Simulation summary

| formula | space group | system | theory | remark | result |
|---|---|---|---|---|---|
| trigonal Zr4S5Se2Te | P3m1, #156 | at 8 GPa | DFT (LDA) | - | calculated band gap 0.00 eV |
| orthorhombic GaNaK2As2 | Ibam, #72 | - | r2SCAN+rVV10 | - | isochoric specific heat at 298 K 0.448 J/(g K) |
| orthorhombic CoLa2O4 | - | neutral vacancy on the Co sublattice, 28 atoms per supercell | DFT-r2SCAN | - | mean outward shift of the defect site's first shell of neighbours 0.093 Å; largest shift of a host atom 0.154 Å |
| FeV2S4 | P1 | - | DFT-HSE06 | - | calculated band gap 1.21 eV |
| tetragonal PdCo9V2 | P4/mmm, #123 | - | DFT-r2SCAN | - | net moment 0.87 μB/atom |
| triclinic LiY3La2S8 | P1, #1 | - | DFT-PBEsol | - | mean electronic relative permittivity 8.400; long-wavelength refractive index (mean over directions) 2.898 |
| orthorhombic Cr2MoGe | Ama2, #40 | at 6 GPa | DFT-r2SCAN | - | density of states within about 0.2 eV of the Fermi level 0.646 states/eV per atom |
| monoclinic NiP2Se6 | C2, #5 | holes | r2SCAN + SOC | The undoped crystal's own electrons and holes change the coefficient by 10 μV/K or more up to 10¹⁸ per cm³ at 300 K, up to 10²⁰ at 600 K and up to 10²¹ at 900 K, and the second set's often at heavier doping and lower temperature too. Those values, of which some even have their sign reversed, hang on the gap, and on giving electrons and holes the same relaxation time. r2SCAN usually makes a gap too narrow. HSE06 gives these bands a gap of 0.56 eV | Seebeck coefficient at 900 K (doping 1e+18 per cm³) -30 μV/K; Seebeck coefficient at 900 K (doping 1e+19 per cm³) -22 μV/K; Seebeck coefficient at 900 K (doping 1e+20 per cm³) 51 μV/K; Seebeck coefficient at 900 K (doping 1e+21 per cm³) 154 μV/K |
| La3Mg2Zn7 | R-3m | - | DFT-r2SCAN | - | volume 20.7 Å³/atom |
| tetragonal NbMnN | P4/nmm, #129 | double counting: fixed, bands: r2scan, kelvin: 600 | r2SCAN+DMFT at 600 K with a fixed double counting | - | magnetic ions' share of the states at the poorer edge of the gap by DMFT, taken as 0 if there is no gap or a wide band sets it 0.00 % |
| tetragonal AuCsO | I4/mmm, #139 | - | r2SCAN+rVV10 | - | quadrupole coupling size (O) 7.40 MHz; highest NQR line (O) 2.19 MHz |
| Ag4TeSe5 | I4/m | - | DFT-r2SCAN | - | mean interband ε2 from 800 to 2500 nm 26 |
| TiCu4 | Pnma | - | DFT-r2SCAN | - | shear modulus 57.2 GPa; Young's modulus 153 GPa; Poisson ratio 0.34; density 8.13 g/cm³; hydrostatic bulk modulus 160 GPa; universal anisotropy index 0.70 |
| CaCd2TeO6 | P21/c | - | DFT-r2SCAN | - | calculated band gap 2.44 eV |
| tetragonal MoTa | P4/nmm, #129 | - | DFT-r2SCAN | - | permittivity at 633 nm (ε1) 0.65; permittivity at 633 nm (ε2) 26 |
| orthorhombic VBiSr2O6 | Cmc2_1, #36 | holes | r2SCAN + SOC | - | Seebeck coefficient at 300 K (doping 1e+18 per cm³) 710 μV/K; Seebeck coefficient at 300 K (doping 1e+19 per cm³) 511 μV/K; Seebeck coefficient at 300 K (doping 1e+20 per cm³) 312 μV/K; Seebeck coefficient at 300 K (doping 1e+21 per cm³) 110 μV/K |